Task: estimate the r²SCAN result for the (10-11) surface of CaGa2As2 [R-3m] (ending in half a plane of Ca over As).
Answer: Δz of surface Ca (positive away from the slab center) -0.15 angstrom

Q: What does PET-OMat-S (machine-learned potential) give for orthorhombic LuLaO3 (uniaxial strain ε = -1% along [100])?
A: The E_strain is 0.877 meV per atom and the uniaxial tensile stress (negative in compression) is -1.904 GPa.